DFT results

With PBEsol, we obtain for LaCu2Ga [R-3m] a cell volume V (hexagonal axes) of 228.1 Å³ and a number of formula units Z of 3. With r²SCAN, we obtain for Li3Zr6O2 [P-3m1] a cell volume V (Z = 1) of 206.7 Å³ and a volume per atom of 18.79 Å³. With HSE06, we obtain for La2Co4Bi3As [Amm2] (remark: doubtful: the cell isn't fully relaxed) a cell volume V (Z = 2) of 454.3 Å³. With MACE-MPA-0 (machine-learned potential), we obtain for Ti2Ni2GeSi [P21/m] a cell volume V of 164.2 Å³ and a number of formula units Z of 2. With HSE06, we obtain for BaSiBr6 [Fm-3m] a cell volume V of 1391 Å³ and a number of formula units Z of 4. With PBEsol, we obtain for Ti2V4TaNbSi8 [Amm2] a cell volume V of 448.7 Å³ and a number of atoms in the cell of 32. With PET-MAD-S 1.6 (machine-learned potential), we obtain for CuAlSSe [Pmm2] a cell volume V of 79.46 Å³, a number of formula units Z of 1 and a volume per atom of 19.86 Å³. Calculations on lutetium niobate (LuNbO4) [P2/c] with AM05 yield a cell volume V of 140.6 Å³ and a number of formula units Z of 2. Calculations on ScRh [P4/mmm] with PET-OMat-S (machine-learned potential) yield a cell volume V of 33.77 Å³ and a number of atoms in the cell of 2. With PBEsol, we obtain for Ba2ZrGeO6 [Fm-3m] a cell volume V (Z = 4) of 522.8 Å³. With PBEsol, we obtain for Pb4Te3Se [Pm-3m] a cell volume V of 256.8 Å³ and a number of formula units Z of 1. With SevenNet-l3i5+D3(BJ) (machine-learned potential), we obtain for HfZr3O8 [Immm] a cell volume V of 623.9 Å³ and a number of formula units Z of 4. Calculations on In2C3N6 [R32] with HSE06 yield a cell volume V (hexagonal axes) of 475.6 Å³ and a number of formula units Z of 3. With r2SCAN+SOC, we obtain for BiSc2AlN4 [Pmmm] a cell volume V of 96.36 Å³ and a number of formula units Z of 1. With PET-OMAD-S (machine-learned potential), we obtain for In [Fm-3m] a cell volume V of 102.4 Å³ and a number of atoms in the cell of 4. With HSE06, we obtain for WNbV2C3 [R3m] a cell volume V (hexagonal axes, 21 atoms) of 221.7 Å³. With PBEsol, we obtain for beryllium (Be) [P63/mmc] a cell volume V (2 atoms) of 15.73 Å³. With r²SCAN, we obtain for Pb2RuIrO7 [Imma] a cell volume V of 546.0 Å³ and a number of formula units Z of 4. With GFN1-xTB (tight binding), we obtain for W2SSe3 [P3m1] a cell volume V of 109.9 Å³ and a number of formula units Z of 1. With PBEsol, we obtain for W2MoS9 [Cmmm] a cell volume V of 654.4 Å³ and a number of atoms in the cell of 24. Calculations on Tl2Ca(CN2)2 [P-3m1] with r2SCAN+rVV10 yield a cell volume V of 158.6 Å³ and a number of atoms in the cell of 9. With r²SCAN, we obtain for Sc39N34 [P-3m1] a cell volume V of 898.6 Å³ and a number of formula units Z of 1. Calculations on Nb8Ag [I4/mmm] with PBEsol yield a cell volume V (Z = 2) of 315.1 Å³ and a volume per atom of 17.50 Å³. Calculations on CdSiS3 [R-3] with r2SCAN+D3(BJ)-ATM yield a cell volume V (hexagonal axes) of 563.8 Å³, a number of atoms in the cell of 30 and a volume per atom of 18.79 Å³. Calculations on BaCu2HfS4 [I222] with AM05 yield a cell volume V (16 atoms) of 368.6 Å³. Calculations on Ni2Co7 [Immm] with EAM (force field) yield a cell volume V (Z = 2) of 199.9 Å³. With HSE06, we obtain for Li2AlGaSSe3 [P1] a cell volume V of 179.0 Å³, a number of atoms in the cell of 8 and a volume per atom of 22.38 Å³. Calculations on InGaBi2 [R-3m] with PET-MAD-S 1.6 (machine-learned potential) yield a cell volume V (hexagonal axes) of 340.6 Å³ and a number of formula units Z of 3. With revTPSS, we obtain for Li2HfTeO6 [R3] a cell volume V (hexagonal axes, Z = 3) of 319.2 Å³. Calculations on Bi2CdHfO6 [R3] with HSE06 yield a cell volume V (hexagonal axes, 30 atoms) of 449.7 Å³. Calculations on CuAl3 [P63/mmc] with PBE yield a cell volume V (8 atoms) of 128.2 Å³. With MS2, we obtain for Nb3B2 [P4/mbm] a cell volume V of 125.7 Å³ and a number of formula units Z of 2.